ZrFeCoSi2 (I-4m2) by r2SCAN → Zr-4d N(EF) per eV per Zr atom 0.69, Fe-3d N(EF) per eV per Fe atom 0.87, Co-3d N(EF) per eV per Co atom 0.53, Si-3p N(EF) per eV per Si atom 0.10
CaYTeSe (R3m) by r²SCAN+rVV10 → Ca-3d N(EF) per eV per Ca atom 0.32, Y-4d N(EF) per eV per Y atom 1.03, Te-5s N(EF) per eV per Te atom 0.004, Te-5p N(EF) per eV per Te atom 0.072, Se-4p N(EF) per eV per Se atom 0.058
GdHg3 (P6_3/mmc) by r2SCAN → Gd-5d N(EF) per eV per Gd atom 1.02, Gd-4f N(EF) per eV per Gd atom 0.066, Hg-5d N(EF) per eV per Hg atom 0.019
Tl4MgU3Te8 (R-3m) by r²SCAN+rVV10 → Tl-6s N(EF) per eV per Tl atom 0.001, Tl-6p N(EF) per eV per Tl atom 0.022, U-6d N(EF) per eV per U atom 0.12, U-5f N(EF) per eV per U atom 0.70, Te-5s N(EF) per eV per Te atom 0.002, Te-5p N(EF) per eV per Te atom 0.064